DFT results

Crystal	Symmetry	Case	Method	Remark	Result
SrCo2Al9	P6/mmm	-	r²SCAN	-	heat capacity at constant volume (50 K) 40 J/(mol K); heat capacity at constant volume (100 K) 127 J/(mol K); heat capacity at constant volume (200 K) 228 J/(mol K); heat capacity at constant volume (298 K) 263 J/(mol K); heat capacity at constant volume (600 K) 289 J/(mol K); heat capacity at constant volume (1000 K) 295 J/(mol K)
Ni2Zn3Si	Fd-3m	-	r²SCAN	-	heat capacity at constant volume (50 K) 37.8 J/(mol K); heat capacity at constant volume (100 K) 87.6 J/(mol K); heat capacity at constant volume (200 K) 126.6 J/(mol K); heat capacity at constant volume (298 K) 138.0 J/(mol K); heat capacity at constant volume (600 K) 146.4 J/(mol K); heat capacity at constant volume (1000 K) 148.8 J/(mol K)
Ba6Ag3Zn	P21/m	-	r²SCAN	-	hull distance 54 meV/atom; atomization energy per atom 2.38 eV atom⁻¹; total DOS at the Fermi energy 0.83 per eV per atom; unenhanced Sommerfeld coefficient γ 19.5 mJ/(mol K²); ρ_calc 4.65 g/cm^3
YSnF7	P2_1/c	-	r²SCAN	-	heat capacity at constant volume (50 K) 37.8 J/(mol K); heat capacity at constant volume (100 K) 96.3 J/(mol K); heat capacity at constant volume (200 K) 160.2 J/(mol K); heat capacity at constant volume (298 K) 188.1 J/(mol K); heat capacity at constant volume (600 K) 213.3 J/(mol K); heat capacity at constant volume (1000 K) 220.5 J/(mol K)
MgCd3Se4	P-43m	-	self-consistent phonons (a learned potential corrected by r2SCAN+rVV10, on DFT's structure as the potential relaxed it when warm)	-	SCPH stabilisation temperature with a machine-learned force field corrected to the r2SCAN level 0.0 K; SCPH anharmonicity σ at T = 300 K excluding zero-point fluctuations (interatomic potential corrected to the r2SCAN level) 0.26; static-limit frequency of the lowest-lying mode that doubles the unit cell, from SCPH at 300 K with a machine-learned potential corrected to the r2SCAN level 29 cm⁻¹; lowest static optical phonon frequency at Γ (SCPH, r²SCAN-corrected potential, 300 K) 39 cm⁻¹; SCPH lowest static phonon frequency of the superlattice at 300 K with an interatomic potential corrected to the r2SCAN level 23 cm⁻¹; vibrational entropy at 300 K by SCPH in a potential corrected to r2SCAN 321.6 J/(mol K)
SrPtGeSi2	I4mm	-	r²SCAN	-	hull distance 16 meV/atom; atomization energy per atom 4.81 eV atom⁻¹; total DOS at the Fermi energy 0.29 per eV per atom; unenhanced Sommerfeld coefficient γ 3.40 mJ/(mol K²); ρ_calc 7.10 g/cm^3; formation energy with SOC -0.671 eV atom⁻¹
ZrTi2Ni3PdAs4	Pm	-	r²SCAN	-	hull distance 32 meV/atom; atomization energy per atom 4.84 eV atom⁻¹; total DOS at the Fermi energy 0.20 per eV per atom; unenhanced Sommerfeld coefficient γ 5.2 mJ/(mol K²); ρ_calc 7.49 g/cm^3
Sr2Pt6SbAs	Pmmn	-	r²SCAN	-	hull distance 21 meV/atom; atomization energy per atom 5.08 eV atom⁻¹; total DOS at the Fermi energy 0.37 per eV per atom; unenhanced Sommerfeld coefficient γ 8.7 mJ/(mol K²); ρ_calc 12.04 g/cm^3; formation energy with SOC -0.728 eV atom⁻¹
In0.05Ge0.09Sb0.23Se0.63 glass	-	-	r2SCAN+rVV10	a learned potential made the glass	phonon entropy Sph (T = 300 K) 5.20 k_B per atom; zero-point energy per atom 24.1 meV/atom
Co2Pt2NiAl	C2/m	under uniaxial strain of -1.5% in the [001] direction	PBEsol+DMFT	-	Sommerfeld parameter γ 59.478 mJ/(mol K²)
SrMgRh	I4/mmm	-	r²SCAN	-	hull distance 46 meV/atom; atomization energy per atom 3.27 eV atom⁻¹; total DOS at the Fermi energy 0.45 per eV per atom; unenhanced Sommerfeld coefficient γ 3.15 mJ/(mol K²); ρ_calc 4.89 g/cm^3
Cr2CoNi3	P2/c	-	r²SCAN	-	hull distance 107 meV/atom; atomization energy per atom 4.18 eV atom⁻¹; total DOS at the Fermi energy 0.98 per eV per atom; unenhanced Sommerfeld coefficient γ 13.86 mJ/(mol K²); ρ_calc 8.28 g/cm^3
La6Fe2In	Immm	-	r²SCAN	-	hull distance 102 meV/atom; atomization energy per atom 4.00 eV atom⁻¹; total DOS at the Fermi energy 0.83 per eV per atom; unenhanced Sommerfeld coefficient γ 17.64 mJ/(mol K²); ρ_calc 6.39 g/cm^3
B–N glass (60 at.% B and 40 at.% N, 2.316 g/cm3)	-	-	r2SCAN+rVV10	a learned potential made the glass	phonon entropy Sph (T = 300 K) 0.865 k_B per atom; zero-point energy per atom 139 meV/atom
Au3VO4	I-42m	-	PBEsol+DMFT	-	Sommerfeld parameter γ 4.416 mJ/(mol K²)
Y2NCl3	Pbcn	-	r²SCAN	-	heat capacity at constant volume (50 K) 37.8 J/(mol K); heat capacity at constant volume (100 K) 82.8 J/(mol K); heat capacity at constant volume (200 K) 119.4 J/(mol K); heat capacity at constant volume (298 K) 133.2 J/(mol K); heat capacity at constant volume (600 K) 145.2 J/(mol K); heat capacity at constant volume (1000 K) 148.2 J/(mol K)